First-principles data

When CuCoO3 in R-3 is calculated with r²SCAN+U, the root-mean-square displacement of Cu along one axis at 298 K is 0.055 Å, the root-mean-square displacement of Co along one axis at 298 K is 0.048 Å and the root-mean-square displacement of O along one axis at 298 K is 0.062 Å.

When monoclinic Rb2PmTbO4 in P2/m is calculated with r²SCAN, the m_e* is 0.62 m_e.

We ran r²SCAN on cubic RuIrGaGe in F-43m and found that its real part of the relative permittivity at 633 nm is 3.5 and its imaginary dielectric function ε_2(633 nm) is 16.

When cubic Li2CuAl in F-43m is calculated with r²SCAN, the atomic volume is 13.6 Å³/atom.